Simulation summary

Crystal; Space group; Functional; Remark; Result
CrCsI₃; C2/c, no. 15; r2SCAN; -; magnetic moment per formula unit 0.00 μB
BiInLa; P4/nmm, no. 129; r2SCAN+rVV10; -; total magnetic moment 0.00 μB per formula unit
Ti₂MoZrO₈; C222, no. 21; PBE; another spin order may be lower; total magnetic moment 1.95 μB per formula unit
AuNi₄Mn; P-1, no. 2; HSE03; not the ground state; magnetic moment 2.64 μB per formula unit